Ga$_{2}$MgPd$_{4}$Sc in No. 123 was studied in r2SCAN meta-GGA, where its reflectance (450 nm) equals 38 %, its reflectance (550 nm) equals 42 %, its reflectance (633 nm) equals 45 % and its reflectance (650 nm) equals 46 %.

The 193Ir Mössbauer effect in Ge$_{2}$In$_{3}$IrSc$_{3}$ in No. 189 was studied in r2SCAN meta-GGA, where its isomer shift against Ir metal (Ir) equals 0.21 mm/s.

Within r2SCAN meta-GGA, the AlCo$_{4}$Mn$_{3}$ (0 0 1) surface in No. 139 (top layer 2 Co, then 2 Mn) is found to have a work function of 4.21 eV.

Within r2SCAN meta-GGA, TiRhSi in Pnma is found to have an interband ε2 (3 eV) of 14 and an interband ε2 (5 eV) of 10.

Ti2AlN in P63/mmc (at 300 K) was studied in r2SCAN meta-GGA, where its cubic forces at classical thermal displacements percent of harmonic equals 13, its four phonon percent of heat carrying phonons scattering equals 10 and its tunnelling percent of conductivity equals 0.00.

Bi$_{6}$O$_{20}$SrV$_{4}$ in No. 2 was studied in r2SCAN meta-GGA, where its static permittivity equals 37.8.

Ca$_{2}$PuTe$_{3}$ in No. 71 was studied in r2SCAN+rVV10, where its field gradient Vzz (Ca) equals 0.11 ×10²¹ V/m², its field gradient's asymmetry (Ca) equals 0.03, its quadrupole coupling size (Ca) equals 0.109 MHz and its highest NQR line (Ca) equals 0.023 MHz.

Ta3CrAl2C2 in P3m1 was studied in r2SCAN meta-GGA, where its wavelength (dip in reflectance) equals 480 nm and its reflectance (dip in reflectance) equals 43 %.

layered antiperovskite I$_{2}$Na$_{4}$O was studied in r2SCAN meta-GGA, where its calculated least direct gap equals 3.01 eV and its calculated band gap with spin-orbit coupling equals 2.98 eV.

Within PET-MAD-S 1.6 (machine-learned potential), NbMoAs2 in Pc (2 + 2 superlattice) is found to have a volume of 16.9 Å³/atom.

Within DFT (PBEsol), ordered OsSbTe$_{0.5}$S$_{0.5}$ in No. 2 (-3.6% uniaxial strain along [010]) is found to have a calculated smallest direct gap of 0.748 eV.

ordered MgTe$_{0.25}$Se$_{0.75}$ in No. 160 was studied in the RPA on formation and cohesion (on r2SCAN's orbitals), where its cohesive energy by the RPA equals 3.25 eV per atom and its formation energy by the RPA equals -1.40 eV per atom.

Within r2SCAN meta-GGA, Mg4TeSe2S in P-4m2 (remark: signs depend on the cell's orientation) is found to have a second-harmonic coefficient (d31) of 3.89 pm/V.

Bi$_{5}$La$_{6}$Sb in No. 12 was studied in PET-OMAD-S (machine-learned potential) (remark: doubtful: it relaxed to a cell whose proportions differ from the given one's by over 8%), where its volume equals 35.5 Å³/atom.

A neutral Mg vacancy defect in ordered Ba$_{0.5}$Sr$_{0.5}$Mg$_{2}$ in No. 216 (24-atom cell, from the pure elements) was studied in DFT-LDA (remark: doubtful: it includes the strain energy of another functional's geometry), where its defect formation energy equals 1.24 eV.

In$_{2}$KSe$_{4}$Ta in No. 121 was studied in N12, where its elastic Debye temperature equals 132.5 K.